{"formula": "AgP15", "sg": "P-1", "xc": "r²SCAN+rVV10", "stiffness matrix element C11 [GPa]": 50.1, "stiffness matrix element C12 [GPa]": 34.7, "stiffness matrix element C13 [GPa]": 10.4, "stiffness matrix element C22 [GPa]": 137, "stiffness matrix element C23 [GPa]": 18.0, "stiffness matrix element C33 [GPa]": 37.2}
{"formula": "La₂Ni₄CoSi₃ (lanthanum nickel cobalt silicide)", "sg": "P4̄m2, no. 115", "xc": "SevenNet-l3i5 (machine-learned potential)", "remark": "without LO-TO splitting", "highest Γ-point phonon frequency [cm-1]": 322}
{"formula": "Sr₂Ge₃O₈", "sg": "P2₁/c, no. 14", "xc": "r²SCAN", "B0 [GPa]": 56}
{"formula": "Sc₄Co₃Sb₄ (scandium cobalt antimonide)", "sg": "Pm, no. 6", "xc": "r²SCAN", "total spin mag. moment incl. SO coupling [μB per formula unit]": 2.85}